Ga2GeSe (space group P-4m2) | DFT-r2SCAN | unit cell volume 95.08 Å³ | number of atoms in the cell 4 | volume per atom 23.77 Å³
W2Ru (space group #65) | DFT-HSE06 | unit cell volume (Z = 4) 181.4 Å³
Y2AlInI8 (space group #2) | r²SCAN+rVV10 | unit cell volume (12 atoms) 496.6 Å³
NaTiVO4 (space group #11) | DFT-r2SCAN | unit cell volume 170.4 Å³ | number of formula units Z 2 | volume per atom 12.17 Å³
LaPd (space group #63) | DFT-r2SCAN | unit cell volume (Z = 4) 204.8 Å³ | volume per atom 25.60 Å³
aluminum arsenate (space group #63) | DFT-r2SCAN | unit cell volume 251.0 Å³ | number of formula units Z 4
sodium oxide (space group #136) | DFT-HSE06 | unit cell volume 98.76 Å³ | number of formula units Z 2 | volume per atom 16.46 Å³
langasite-type La3Zn3Ge2SbO14 | DFT-r2SCAN | unit cell volume (23 atoms) 314.6 Å³